Task: estimate the DFT-PBEsol result for Sn3 Zr5 in P6_3/mcm.
Answer: crystal density 7.63 g/cm3, energy above the convex hull of competing phases -23 meV atom⁻¹ and total DOS at the Fermi energy 0.51 per eV per atom

Task: estimate the SOGGA result for a slab model of the (10-10) surface of Al1 Cu5 (~8 Å thick ({11-20} of the parent hexagonal lattice), outermost Cu replaced by Co).
Answer: electronic density of states near the Fermi level (within about 0.2 eV) 0.915 states/eV per atom, spin polarization around the Fermi energy -62.08 % and highest spin moment of any atom 1.573 μB